1. Ta3Ni (space group Pm-3n, No. 223): r²SCAN+rVV10 mean atomic volume 16.1 Å^3/atom
2. HfTiGe (space group I4/mmm, No. 139): DFT-r2SCAN second-order elastic constant C11 185 GPa, second-order elastic constant C12 121 GPa, second-order elastic constant C13 87.9 GPa, second-order elastic constant C33 290 GPa, second-order elastic constant C44 88.9 GPa, second-order elastic constant C66 139 GPa
3. Al4InP2Sb3 (space group Imm2, No. 44), +1.5% uniaxial strain parallel to [001]: vdW-DF2 (remark: doubtful: the gap is so narrow that the bands may be inverted) electron effective mass 0.05 m0
4. BaSe2O (space group P-42_1m, No. 113): DFT-PBEsol heat of formation -1.06 eV per atom
5. V14Al (space group P4_2/mnm, No. 136): DFT-r2SCAN Fermi-level DOS projected onto V 3d orbitals (per eV per V atom) 0.94, Fermi-level DOS projected onto Al 3p orbitals (per eV per Al atom) 0.21
6. K3BiHg2O6 (space group C2/m): DFT-r2SCAN energy above the convex hull 0.0 meV atom⁻¹, crystal binding energy relative to isolated atoms 3.02 eV per atom, crystal density 6.88 g/cm^3, formation energy per atom including spin-orbit coupling -1.084 eV per atom
7. InGaTeO6 (space group P-31c, No. 163), at 300 kelvin: DFT-r2SCAN median MFP of heat-carrying phonons 69 nm, thermal-conductivity-weighted median phonon group velocity 3.3 km s⁻¹, thermal-conductivity-weighted median phonon lifetime 19 ps
8. anatase (TiO2), (101) slab, 10.5 Å thick layer: DFT-r2SCAN E_surf 0.65 J/m²; vs lab value: TiO2 (anatase, I41/amd): mean surface energy 0.7 J/m²
9. CaMnTeO6 (space group P312, No. 149): r²SCAN+U and HSE06 position of the strongest infrared absorption band 486 1/cm, IIR of the strongest band 3041 km/mol, total infrared absorption intensity 6551 km/mol, frequency of the highest polar LO mode 740 1/cm
10. C24H23BrO3 (space group P1, No. 1): r²SCAN+rVV10 shifted to the HSE06 gap refractive index at 589 nm at 33° to the c axis 1.64, index of refraction at 18° to the a-axis for a wavelength of 589 nm 1.82, n(589 nm) at 40° from the b axis 1.98
11. Sr2InSn (space group P2_1/m, No. 11): DFT-r2SCAN Drude plasma energy ħΩ_p 2.07 eV, root-mean-square Fermi velocity 3.64 ×10⁵ m/s, ρ0 × λ 44.6 ×10⁻¹⁶ Ω m², minimum unscreened plasma frequency 1.06 eV, ħω_p (max) 2.82 eV, figure of merit ρλ along the optimal transport axis 26.3 ×10⁻¹⁶ Ω m²
12. K2CdO2 (space group Pbcn, No. 60): DFT-r2SCAN frequency of the most intense Raman mode 440 1/cm, percentage share of the strongest Raman line in the spectrum's area 18, scattering efficiency of the strongest Raman-active phonon 48 ×10⁻⁹ per cm per sr, total Raman scattering efficiency 270 ×10⁻⁹ per cm per sr, average electronic permittivity εel 3.34
13. CsLiSO4 (space group P2_1/c, No. 14): DFT-r2SCAN average Bader volume of Cs 35.9 Å3, average Bader volume of Li 3.0 Å3, average Bader volume of S 3.4 Å3, average Bader volume of O 17.2 Å3
14. interface of MgS with In0.3125Ga0.6875P, (110) orientation, at the in-plane lattice constant of GaAs: HSE06 + SOC VBM of MgS relative to In0.3125Ga0.6875P -2.205 eV, calculated energy gap of MgS 4.532 eV, calculated energy gap of In0.3125Ga0.6875P 1.924 eV
15. C15H11N3O6 (space group P-1, No. 2): r²SCAN+rVV10 energy above the convex hull 289 meV atom⁻¹, crystal binding energy relative to isolated atoms 5.22 eV per atom, crystal density 1.59 g/cm^3
16. Tl2CuI3 (space group Pnnm, No. 58): r²SCAN+rVV10 energy above the convex hull 0.0 meV atom⁻¹, crystal binding energy relative to isolated atoms 2.76 eV per atom, crystal density 7.05 g/cm^3, formation energy per atom including spin-orbit coupling -0.499 eV per atom